DFT results

SrAuScTe3 (space group Cmcm) / r2SCAN+rVV10 / n-type DOS effective mass 1.2 m₀ / CB effective density of states at room temperature 3.5e+19 per cm³ / energy separation between the two lowest conduction bands 0.00 eV / m$_h$* 0.35 m₀ / hole density-of-states effective mass 0.50 m₀ / effective valence band density of states (300 K) 8.9e+18 per cm³
Ag$_2$CuMgF$_6$ (space group #14) / r2SCAN / n-type DOS effective mass 10 m₀ / CB effective density of states at room temperature 8e+20 per cm³ / energy separation to the next conduction band of the same spin 0.93 eV / m$_h$* 20 m₀ / hole density-of-states effective mass 15 m₀ / effective valence band density of states (300 K) 1.5e+21 per cm³